Calculated properties

Formula, Symmetry, Functional, Remark, Result
Pt4Cs, "P63/mmc, #194", DFT (PBEsol), -, net moment 0.00 μB/formula unit
B27 FeB, -, rev-vdW-DF2, -, magnetic moment per formula unit 1.11 μB
Sc3PuS6, P21/m, r2SCAN meta-GGA, -, total magnetic moment 0.00 μB/formula unit
Co11Rh, "Pmm2, #25", SCAN, another spin order may be lower, magnetic moment per formula unit 19.80 μB
Mg2AsCl, I-42d, HSE06+D3, -, magnetic moment per formula unit 0.00 μB
V3S4, C2/m, r2SCAN meta-GGA, not the ground state, net moment 1.95 μB/formula unit
Cs10Si4Te2Se, "Cm, #8", r2SCAN+rVV10, -, total magnetic moment 0.00 μB per formula unit
Mn6NaN9, "P-62m, #189", r2SCAN meta-GGA, -, magnetic moment 0.00 μB/formula unit
Sn5Sr4GeO16, "Cm, #8", r2SCANh, -, net magnetic moment 0.00 μB/formula unit
MnSb2Te4, R-3m, DFT (PBE), -, total spin moment 0.00 μB per formula unit
AuNi, "R-3m, #166", AM05, -, total spin moment 0.34 μB/formula unit
Mn6CuBi6, P-62m, r2SCAN meta-GGA, -, net moment 23.87 μB/formula unit
ZnMn3C, "Pm-3m, #221", PW91, -, total spin moment 5.67 μB per formula unit
GaIr2Ni8, "C2/m, #12", r2SCAN meta-GGA, -, total magnetic moment 5.47 μB/formula unit
CdPtLi4Ge2, "R3m, #160", r2SCAN meta-GGA, -, total magnetic moment 0.00 μB/formula unit
In2CaS4, "R-3m, #166", HSE06 hybrid DFT, -, magnetic moment 0.00 μB per formula unit